Simulation summary

At the r²SCAN + SOC level, Be2(BO3)Br in R-3c shows a spin splitting of the valence band of 0.00 meV, an α (VB spin splitting) of 0.00 eV Å, a conduction-band spin splitting of 0.00 meV and a conduction band spin splitting parameter αc of 0.00 eV Å.

At the DFT-r2SCAN level, Gd2WO6 in P212121 shows an average on-site force constant of Gd of 209 N/m, an average on-site force constant of W of 635 N/m and an average on-site force constant of O of 214 N/m.

According to r²SCAN+U, Ba3NpTi2O9 in P-3m1 has a ΔE_hull of 18 meV per atom and a theoretical density of 6.94 g/cc.

At the DFT-r2SCAN level, LaRh2P2(101) in P4/nmm (half a plane of La termination above RhP) shows a work function of 2.77 eV.

According to r²SCAN+rVV10, Tl2NbI4Br2 in C2/m has a volume per atom of 35.3 Å^3/atom.

At the DFT-r2SCAN level, Sc3Se2S2 in C2/m (+2% uniaxial strain along [010], other dimensions held) shows a mean NN distance of 2.623 Å, a minimum first-shell coordination distance d_min of Sc of 2.568 Å and a longest Sc–X distance (X = first-shell neighbor) of 2.808 Å.

According to DFT-r2SCAN, YCoC in P4/mmm has a per-atom electron population of the occupied Y(4d) states of 2.0, a per-atom electron population of the occupied Co(3d) states of 7.7, a centroid of the occupied Co 3d PDOS (EF = 0) of -2.32 eV, a per-atom electron population of the occupied C(2p) states of 3.5 and a centroid of the occupied C 2p PDOS (EF = 0) of -3.15 eV.

According to DFT (LDA), ordered Ba0.5Ca0.5Se in P63/mmc has a lowest zone-center optical phonon frequency (negative if imaginary) of 58.29 cm^-1.

At the DFT-PBEsol level, ZrWIr6 in P4/mmm shows a lowest zone-center optical phonon frequency (negative if imaginary) of 111.5 cm^-1, a basal-plane ρe-ph at 300 K of 9.084 uOhm cm, a phonon resistivity ρph parallel to c at T = 300 K of 8.878 uOhm cm, an e-ph coupling constant of 0.229 and a conduction-electron mean free path at 300 K of 16.68 nm.

At the DFT-HSE06 level, Tb2SnI2 in R-3m (remark: 4f levels left out) shows a calculated smallest direct gap of 0.75 eV.

At the DFT-r2SCAN level, LiNbO3-type zinc tin trioxide(11-23) (remark: may be polar) shows a surface energy per unit area of 1.73 J/m².

At the r²SCAN+U level, BaDyCo4O7 in Cmc21 (remark: 4f levels left out) shows a ΔE_hull of 11 meV per atom, a theoretical density of 6.03 g/cc and a net magnetic moment excluding 4f moments of 0.00 μB per formula unit.

At the PET-OMAD-S (machine-learned potential) level, Pb5S2SeTe2 in I4mm shows a volume per atom of 29.7 Å^3/atom.

At the DFT-r2SCAN level, Sr3P6O6N8 in P-3 shows a phosphorus electric field gradient (Vzz) of 4.48 ×10²¹ V/m², an electric field gradient asymmetry η at the phosphorus nucleus of 0.17, an oxygen electric field gradient (Vzz) of 8.22 ×10²¹ V/m², an electric field gradient asymmetry η at the oxygen nucleus of 0.12, a magnitude of e²qQ/h at the O site of 5.09 MHz and a maximum oxygen nuclear quadrupole resonance (NQR) frequency of 1.52 MHz.

At the DFT-r2SCAN level, PuRuB2 in Pnma shows a formation energy per atom of -0.55 eV atom⁻¹.

At the r²SCAN+SOC level, La3GaO in Pm-3m shows a near-Fermi-level density of states (DOS, window half-width ≈ 0.2 eV) of 0.599 states/eV per atom.

According to DFT-r2SCAN, a neutral Al vacancy in Sc3RuGa2Al3 in P31m (27-atom cell) has an average displacement of first-nearest-neighbor atoms away from the defect site of -0.040 Å and a maximum atomic displacement in the host lattice of 0.102 Å.

At the r²SCAN+rVV10 level, Hg4InGa7O16 in R-3m shows a volume per atom of 11.9 Å^3/atom.

According to r²SCAN+rVV10, NiCoMoS4 in P-4m2 has a theoretical density of 5.26 g/cc, an E_hull (compound itself excluded from the hull) of 43 meV per atom, an E_coh of 4.70 eV atom⁻¹ and an electronic density of states at the Fermi level N(EF) of 0.43 per eV per atom.

According to PET-OMat-S (machine-learned potential), SrAgCuGe2 in I-4m2 has a bulk modulus B0 of 64 GPa.

At the r²SCAN+U level, SrIn2UBr8 in P-1 shows a formation energy per atom of -1.51 eV atom⁻¹.

According to DFT-r2SCAN, Sr2ScPt4Ge3 in P-4m2 (remark: metallic, and in good metals electrons carry most of the heat) has a ratio of bulk to shear moduli (K/G) of 3.35, a longitudinal wave velocity of 3.87 km/s, a S-wave velocity VS of 1.79 km/s, a Debye velocity of 2.01 km/s, a ΘD of 220 K and a κ_min of 0.56 W/mK.

According to DFT-r2SCAN, La2U2S9 in Pmma has a uranium site moment of 1.76 μ_B.

At the r²SCAN + SOC level, hole-type charge carriers in zuktamrurite (iron diphosphide) (remark: The undoped crystal's own electrons and holes change the coefficient by 10 μV/K or more up to 10¹⁹ per cm³ at 600 K and up to 10²⁰ at 900 K, and the second set's often at heavier doping and lower temperature too. Those values, of which some even have their sign reversed, hang on the gap, and on giving electrons and holes the same relaxation time. r2SCAN usually makes a gap too narrow. HSE06 gives these bands a gap of 1.54 eV) shows a thermopower at 900 K for a doping level of 1e+18 cm⁻³ of -168 μV/K, a thermopower at 900 K for a doping level of 1e+19 cm⁻³ of -48 μV/K, a thermopower at 900 K for a doping level of 1e+20 cm⁻³ of 426 μV/K and a thermopower at 900 K for a doping level of 1e+21 cm⁻³ of 303 μV/K.

At the DFT-HSE06 level, AgCu2NbSe4 in P-42m shows a formation energy per atom of -0.63 eV atom⁻¹.

At the DFT-r2SCAN level, Zn2InSiAs4 in I-42m shows an elastic constant C11 of 88.5 GPa, an elastic constant C12 of 57.6 GPa, an elastic constant C13 of 57.4 GPa, an elastic constant C33 of 87.2 GPa, an elastic constant C44 of 34.9 GPa and an elastic constant C66 of 24.1 GPa.

At the DFT-r2SCAN level, Ti2FeCoIr2Al2 in P-4m2 shows a formation energy per atom of -0.84 eV atom⁻¹.

At the DFT-r2SCAN level, Ag2Au7Ge2 in Immm shows a real part of the dielectric constant at a wavelength of 633 nm of -16 and an imaginary permittivity ε″ at 633 nm of 17.

At the DFT-r2SCAN level, Cr2AlSi3 in P4mm shows a volume magnetization μ0M of 0.16 T and a DOS spin polarization at EF of -89 %.

According to r²SCAN+rVV10, SrCaAg2Bi2 in P-3m1 has a strontium electric field gradient (Vzz) of 0.60 ×10²¹ V/m², an electric field gradient asymmetry η at the strontium nucleus of 0.00, a magnitude of e²qQ/h at the Sr site of 4.40 MHz, a maximum strontium nuclear quadrupole resonance (NQR) frequency of 0.733 MHz, a calcium electric field gradient (Vzz) of 0.32 ×10²¹ V/m² and an electric field gradient asymmetry η at the calcium nucleus of 0.00.

According to DFT-r2SCAN, Y3Ir2AuIn3 in P-62m has a per-atom electron population of the occupied In(5s) states of 1.2, a centroid of the occupied In 5s PDOS (EF = 0) of -6.02 eV, a per-atom electron population of the occupied In(5p) states of 2.2 and a centroid of the occupied In 5p PDOS (EF = 0) of -2.80 eV.

At the DFT-r2SCAN level, CrP2F in Cmcm shows a volume per atom of 15.8 Å^3/atom.